Computed values

compound  symmetry  functional  result
RuB  P6₃/mmc, hexagonal  DFT-PBE  volume of the unit cell (Z = 2) 40.84 Å³
HgCdCuAs₂O₈  P1, triclinic  r²SCAN+D3(BJ)  volume of the unit cell 176.4 Å³; number of atoms in the cell 13; volume per atom 13.57 Å³
AgY₂O₂  I4/mmm, tetragonal  DFT (r2SCAN)  volume of the unit cell 182.1 Å³; number of formula units Z 2; volume per atom 18.21 Å³
C32H36N2  P-1  r²SCAN+rVV10  volume of the unit cell (Z = 1) 586.6 Å³
MoZrCS  P6̄m2, hexagonal  DFT-PBEsol  volume of the unit cell (16 atoms) 222.3 Å³
CSi₁₅  Amm2, orthorhombic  PET-OMAD-S (machine-learned potential)  volume of the unit cell 592.6 Å³; number of atoms in the cell 32; volume per atom 18.52 Å³
YGe₃N₃  P1, triclinic  DFT (r2SCAN)  volume of the unit cell (Z = 10) 1099 Å³; volume per atom 15.70 Å³
Ba7AgBi2O2  I4/mmm  r²SCAN+rVV10  volume of the unit cell 834.2 Å³; number of atoms in the cell 24; volume per atom 34.76 Å³